Calculations on LiTi₄Si₄ (lithium titanium silicide) (space group C2/m) with a learned potential, harmonic, at constant volume, on a structure that the potential relaxed and DFT didn't yield a harmonic phonon heat capacity at 298 K calculated with a machine-learned potential of 186.3 J/(mol K).